Computed values

Compound; Space group; Functional; Remark; Result
Heusler Ni2TiSn; -; PBE; -; volume of the conventional unit cell (16 atoms) 229.8 Å³
yttrium scandium gallium oxide Y2Sc2Ga2O; I4/mmm; r2SCAN; -; "volume of the conventional unit cell 283.8 Å³; number of atoms in the cell 14"
Co6BSiGe; P-6; SevenNet-0 (machine-learned potential); doubtful: it relaxed to a cell whose proportions differ from the given one's by over 8%; "volume of the conventional unit cell (9 atoms) 94.60 Å³; volume per atom 10.51 Å³"
TaWVRu intermetallic; F-43m; r2SCAN; -; volume of the conventional unit cell (16 atoms) 240.6 Å³
CaZn2Sn2 intermetallic; P4/nmm; r2SCAN; -; volume of the conventional unit cell (10 atoms) 233.5 Å³
silicon carbide (SiC); R-3m; LDA; -; "volume of the conventional unit cell (hexagonal axes) 129.1 Å³; number of atoms in the cell 12"
yttrium hafnium nitride Y3Hf4N8; R-3m; r2SCAN; -; "volume of the conventional unit cell (hexagonal axes) 584.1 Å³; number of formula units Z 3"
Na3AsSe4; I-43m; r2SCAN; -; "volume of the conventional unit cell 398.5 Å³; number of atoms in the cell 16"
indium (In); I4/mmm; PET-OMAD-S (machine-learned potential); doubtful; volume of the conventional unit cell (2 atoms) 51.18 Å³
TiRhCoCd intermetallic; F-43m; PET-OMat-S (machine-learned potential); -; volume of the conventional unit cell (16 atoms) 237.1 Å³
hafnium tungsten oxide HfWO5; Pm; PET-OMat-S (machine-learned potential); -; "volume of the conventional unit cell (14 atoms) 185.8 Å³; volume per atom 13.27 Å³"
CsAl(SeO4)2; C2/m; r2SCAN; -; "volume of the conventional unit cell (Z = 2) 383.0 Å³; volume per atom 15.96 Å³"
manganese(III) fluoride (MnF3); Imma; r2SCAN+U; -; "volume of the conventional unit cell (Z = 4) 220.8 Å³; volume per atom 13.80 Å³"
ordered K0.5Na0.5NbO3; Pm; HSEsol; -; volume of the conventional unit cell (10 atoms) 123.4 Å³
Ta2W2Nb intermetallic; I4mm; TM; -; volume of the conventional unit cell (Z = 2) 169.3 Å³
HfAuZn4 intermetallic; P6/mmm; r2SCAN; -; volume of the conventional unit cell (6 atoms) 94.52 Å³
lanthanum gallium oxide LaGa3O3; P1; r2SCAN; -; volume of the conventional unit cell (Z = 11) 1108 Å³
zinc-blende cadmium selenide; F-43m; r2SCAN; -; volume of the conventional unit cell (8 atoms) 231.2 Å³
lithium uranium oxide LiUO3; R-3c; HSE06; -; "volume of the conventional unit cell (hexagonal axes, Z = 6) 381.6 Å³; volume per atom 12.72 Å³"
hcp Fe; P63/mmc; PW91; doubtful; "volume of the conventional unit cell 20.63 Å³; number of atoms in the cell 2"
ZrCuSi2; P4/nmm; PET-OMat-S (machine-learned potential); -; "volume of the conventional unit cell 124.4 Å³; number of formula units Z 2; volume per atom 15.55 Å³"
nickel cobalt iron oxide NiCoFeO4; Cm; r2SCAN+U; -; "volume of the conventional unit cell (28 atoms) 287.0 Å³; volume per atom 10.25 Å³"
CeCu3Al2 intermetallic; Cmmm; r2SCAN; -; "volume of the conventional unit cell 195.6 Å³; number of formula units Z 2"
ordered HgSn0.5Ge0.5P2; I-4; MACE-MPA-0+D3(BJ) (machine-learned potential); -; "volume of the conventional unit cell 377.2 Å³; number of atoms in the cell 16"
HfCrIr6 intermetallic; P4/mmm; r2SCAN; -; "volume of the conventional unit cell 116.7 Å³; number of atoms in the cell 8"
La2Pd5Ge2; P4/mmm; r2SCAN; -; "volume of the conventional unit cell (Z = 1) 172.3 Å³; volume per atom 19.14 Å³"
PtSbAs; Pca21; r2SCAN+rVV10; -; volume of the conventional unit cell (Z = 4) 243.0 Å³
CaGe2Bi2; P-1; r2SCAN; -; "volume of the conventional unit cell 2241 Å³; number of formula units Z 16"
FeSi-type RuGe; -; SevenNet-0 (machine-learned potential); -; "volume of the conventional unit cell 117.6 Å³; number of atoms in the cell 8"
Mo2IrRh; Pmm2; AM05; -; "volume of the conventional unit cell (Z = 1) 57.29 Å³; volume per atom 14.32 Å³"
GeSn4; R-3m; PBEsol; -; "volume of the conventional unit cell (hexagonal axes) 972.7 Å³; number of formula units Z 6; volume per atom 32.42 Å³"
CaIrO3; Cmcm; BLYP; -; "volume of the conventional unit cell (20 atoms) 240.6 Å³; volume per atom 12.03 Å³"